Calculated properties

compound & symmetry & functional & result \\
\hline
WRuIr2 & Pmm2 & PBE & unit cell volume 58.20 Å³; number of atoms in the cell 4 \\
Cu2 In2 S3 Te1 & No. 5 & r2SCAN & unit cell volume 371.4 Å³; number of atoms in the cell 16 \\
SnGeSe2 & R-3m & WC & unit cell volume (hexagonal axes, 12 atoms) 294.8 Å³ \\
MgY2NiCu & Cmmm & revPBE & unit cell volume 429.5 Å³; number of atoms in the cell 20 \\
Ag1 F7 Ir1 & No. 5 & r2SCAN & unit cell volume (36 atoms) 595.1 Å³ \\
Ho8Cr7WO32 & I222 & r2SCAN+U & unit cell volume (Z = 2) 1261 Å³; volume per atom 13.14 Å³ \\
cristobalite-type BAsO4 & I-4 & r2SCAN & unit cell volume 137.2 Å³; number of atoms in the cell 12 \\
Ba3 O9 Sr1 Ta2 & No. 164 & SevenNet-0 (machine-learned potential) & unit cell volume (15 atoms) 241.3 Å³; volume per atom 16.09 Å³ \\
Ca3SnTe4 & Pm-3m & PBEsol & unit cell volume (Z = 1) 250.9 Å³ \\
Ga2 Se1 Te2 & No. 9 & HSE06 & unit cell volume (Z = 4) 601.6 Å³; volume per atom 30.08 Å³ \\
As1 Gd1 Pd1 & No. 160 & r2SCAN & unit cell volume (hexagonal axes) 929.7 Å³; number of formula units Z 15 \\
Ca1 Ge6 Se8 Sn1 & No. 71 & r2SCAN & unit cell volume (32 atoms) 751.0 Å³; volume per atom 23.47 Å³ \\
Al1 Cs3 P2 & No. 72 & r2SCAN+rVV10 & unit cell volume 832.8 Å³; number of formula units Z 4 \\
La1 O5 Tc1 & No. 9 & r2SCAN & unit cell volume (Z = 4) 431.5 Å³; volume per atom 15.41 Å³ \\
In & No. 221 & PBEsol & unit cell volume (1 atom) 27.32 Å³ \\
Ge3 Si1 Sn4 & No. 160 & r2SCAN & unit cell volume (hexagonal axes) 683.9 Å³; number of formula units Z 3; volume per atom 28.50 Å³ \\
Ag5AuO4 & C2/m & PBEsol & unit cell volume (20 atoms) 320.1 Å³ \\
Cd1 S5 Sn4 & No. 79 & r2SCAN & unit cell volume (20 atoms) 497.9 Å³ \\
Co6 Nb1 Ta1 & No. 187 & PBE & unit cell volume 95.70 Å³; number of atoms in the cell 8; volume per atom 11.96 Å³ \\
NiAs-type BaO & - & r2SCAN & unit cell volume 84.60 Å³; number of atoms in the cell 4 \\
Ag8 Ca2 Hg1 Zn1 & No. 187 & HSE06 & unit cell volume 257.9 Å³; number of formula units Z 1 \\
Zr4RuRh & P4/mmm & PBEsol & unit cell volume (Z = 1) 111.3 Å³ \\
As1 Ga3 Te3 & No. 31 & r2SCAN+rVV10 & unit cell volume 398.7 Å³; number of atoms in the cell 14 \\
Al1 Cu1 Ni1 Zn1 & No. 99 & r2SCAN & unit cell volume (4 atoms) 48.58 Å³ \\